Simulation summary

Q: What does r2SCAN+rVV10 give for TlSrSbI₆ (P312, no. 149)?
A: The effective mass of electrons is 0.68 m_0.

Q: What does HSE06 with spin-orbit coupling give for stannite-type Cu₂ZnSiTe₄?
A: The calculated bandgap energy is 0.8 eV.
As measured, Cu2ZnSiTe4 (I-42m) has a band gap of 1.47 eV (tetragonal).

Q: What does r2SCAN give for Pd₂Pt₇CuSb₂ (Cmmm, no. 65)?
A: The mean imaginary dielectric constant ε₂ due to interband transitions at wavelengths of 800 to 2500 nm is 65.

Task: estimate the r2SCAN+rVV10 result for AuS₂Cl₂ (P-1, no. 2).
Answer: smallest sulfur–sulfur separation d_min 1.96 Å and shortest Au–Cl bond length 2.30 Å

Q: What does r2SCAN give for Na₄CeTb₃S₈ (R-3m, no. 166)?
A: The formation energy is -2.1 eV per atom.

Task: estimate the optB88-vdW result for V₆IrAu (Pm-3, no. 200).
Answer: DOS within ~0.4 eV of EF 1.116 states/eV per atom

Q: What does SOGGA give for SrLu2S2H4 (I4/mmm)?
A: The frequency of the lowest Γ-point optical mode (negative values denote imaginary frequencies) is 70.98 cm^-1.

Task: estimate the r2SCAN result for CaPtAl (Pnma, no. 62).
Answer: optical reflectivity R at 450 nm 49 %, optical reflectivity R at 550 nm 51 %, optical reflectivity R at 633 nm 59 % and optical reflectivity R at 650 nm 60 %

Task: estimate the r2SCAN result for Nd₄N₂Se₃ (C2/c, no. 15) (temp. 600 K).
Answer: κ_lat 1.1 W/mK, κL (isotopically pure) 1.1 W/mK, lattice thermal conductivity of a polycrystal with 100 nm grains 0.95 W/mK, phononic thermal diffusivity 0.66 mm²/s, isochoric heat capacity Cv 1.67 MJ/(m³ K) and anharmonic phonon linewidth as a percentage of phonon frequency (weighted by heat capacity) 3.7

Q: What does r2SCAN+U give for BaMn₃(P₂O₇)₂ (P2₁/c, no. 14) (temp. 300 K)?
A: The frequency below which phonons contribute 50% of κL in 100 nm grains is 56 cm^-1 and the frequency below which phonons contribute 90% of κL in 100 nm grains is 186 cm^-1.

Q: What does r2SCAN give for Rb₂PrGdO₄ (P-3m1, no. 164)?
A: The effective mass of electrons is 0.82 m_0.

Q: What does r2SCAN give for the (010) surface of Y7ZrW4N16 (Pm)?
A: The E_surf is 1.4 J/m².

Task: estimate the r2SCAN with spin–orbit coupling result for hole carriers in Sr₄PtO₆ (R-3c, no. 167) (remark: The holes are so heavy that they may hop rather than move in bands, which the calculation assumes).
Answer: thermopower at room temperature for a doping level of 1e+18 cm⁻³ 760 μV K⁻¹, thermopower at room temperature for a doping level of 1e+19 cm⁻³ 562 μV K⁻¹, thermopower at room temperature for a doping level of 1e+20 cm⁻³ 363 μV K⁻¹ and thermopower at room temperature for a doping level of 1e+21 cm⁻³ 160 μV K⁻¹

Q: What does r2SCAN give for Ti₅Ni₄Ru (P4/mmm, no. 123)?
A: The bulk modulus K is 183 GPa.

Q: What does r2SCAN+rVV10 shifted to the HSE06 gap give for CdZnSe₂ (P3m1, no. 156)?
A: The static refractive index n(0) is 2.47, the electronic dielectric constant is 6.12, the index of refraction at 589 nm is 2.72, the static electronic birefringence is 0.045, the birefringence at 589 nm is 0.158 and the direct absorption onset at α = 1 μm⁻¹ is 1.82 eV.

Task: estimate the r2SCAN+U+rVV10 result for Mn₃CrO₈ (R-3m, no. 166).
Answer: hull distance 119 meV/atom and ρ 4.56 g cm⁻³

Q: What does r2SCAN+rVV10 give for ZrF (R-3m, no. 166)?
A: The real part of the dielectric function at 633 nm is 8.8 and the imaginary part of the dielectric function at 633 nm is 10.

Task: estimate the PBEsol+DMFT result for CrSiTe₃ (R-3, no. 148) (+1.6% [1-100] uniaxial strain).
Answer: max. long-lived d moment (PM state) 3.463 μB and largest instantaneous d-electron local moment 3.656 μB

Q: What does r2SCAN give for Ca₂Zr₃O₈ (C2/m, no. 12)?
A: The hull distance is 59 meV/atom, the cohesive energy (E_coh) is 6.95 eV per atom and the ρ is 4.30 g cm⁻³.

Task: estimate the r2SCAN with HSE06 band edges result for a N interstitial (Nᵢ) in Ca₅Si₂N₆ (C2/m, no. 12) (remark: further charges may be stable).
Answer: 300 K emission peak width (FWHM) for capture of a CBM electron by the 0 charge state 0.68 eV

Task: estimate the r2SCAN result for KHTeOF₄ (P2₁, no. 4).
Answer: avg. Bader vol. (K) 20.0 Å³, avg. Bader vol. (H) 1.7 Å³, avg. Bader vol. (Te) 16.0 Å³, avg. Bader vol. (O) 16.9 Å³ and avg. Bader vol. (F) 16.6 Å³

Task: estimate the r2SCAN result for Mn₆Ni₁₆As₇ (Fm-3m, no. 225).
Answer: number of 3d electrons per manganese atom in filled states 5.6, band center ε_3d − EF of occupied Mn states -2.89 eV, number of 3d electrons per nickel atom in filled states 8.9, band center ε_3d − EF of occupied Ni states -2.20 eV, number of 4s electrons per arsenic atom in filled states 1.6 and band center ε_4s − EF of occupied As states -13.06 eV

Task: estimate the HSE06 result for OsRuFe₂P₈ (C2/m, no. 12).
Answer: frequency of the lowest Γ-point optical mode (negative values denote imaginary frequencies) 127.7 cm^-1

Task: estimate the r2SCAN result for MgS (R3m).
Answer: no 1.933 and n (E ∥ c) 1.950
Experimentally, MgS (Fm-3m) has a refractive index of 2.271 (at 589 nm, 298 K). Experimentally, MgS (halite structure, Fm-3m) has a refractive index of 2.27 (at 589 nm).

Q: What does r2SCAN give for ScHf2NbC4 (P2/m)?
A: The plasma frequency is 3.36 eV, the rms electron group velocity at EF is 6.15 ×10⁵ m/s, the resistivity–mean free path product (ρλ) is 27.8 ×10⁻¹⁶ Ω m², the ħω_p,min is 3.27 eV, the maximum plasma energy ħω_p is 3.50 eV and the ρλ along the most favorable axis is 25.2 ×10⁻¹⁶ Ω m².

Task: estimate the r2SCAN+U result for a statistically disordered mixed crystal of Sr₀.₃₇₅Ca₀.₆₂₅V₃O₇ (Pnma, no. 62).
Answer: mean first-shell distance R for Sr–O pairs 2.53 Å and mean first-shell distance R for Ca–O pairs 2.43 Å

Q: What does r2SCAN shifted to the HSE06 gap give for Li2CaSnS4 (I-42m)?
A: The direct absorption onset at α = 1 μm⁻¹ is 4.05 eV, the calculated onset energy in excess of the band gap Eg is 0.54 eV, the direct absorption onset at α = 10 μm⁻¹ is 4.19 eV, the direct absorption coefficient at 589 nm is 0.00 per μm and the maximum theoretical PV efficiency for a 0.5-micrometer-thick absorber (direct absorption only) is 0.0 %.

Q: What does r2SCAN give for VAg (P2₁/m, no. 11)?
A: The calculated bandgap energy is 0.0 eV.

Task: estimate the PBEsol+D3(BJ) result for Cu₂Ga₂SeTe₃ (C2, no. 5) (-3.6% equibiaxial strain in (001), other strain components zero).
Answer: calculated smallest direct gap 0.496 eV

Q: What does r2SCAN+rVV10 shifted to the HSE06 gap give for K₂BaCaSb₂ (Pmc2₁, no. 26)?
A: The static refractive index n(0) is 2.65, the electronic dielectric constant is 7.00, the index of refraction at 589 nm is 3.36, the static electronic birefringence is 0.061, the birefringence at 589 nm is 0.140 and the direct absorption onset at α = 1 μm⁻¹ is 1.85 eV.

Q: What does r2SCAN give for MnFeIr₄Ga₂ (P4/mmm, no. 123)?
A: The unscreened intraband plasma energy is 3.83 eV, the unscreened plasma energy (minimum over polarisation directions) is 3.76 eV, the lowest-energy plasmon is 20.41 eV, the total solar absorptance of an opaque surface is 49 %, the visible light transmittance of a 10 nm film is 19 % and the width of the hyperbolic frequency range is 0.00 eV.

Task: estimate the HSE06 result for BeCu₂GeS₄ (I-4, no. 82).
Answer: calculated bandgap energy 2.4 eV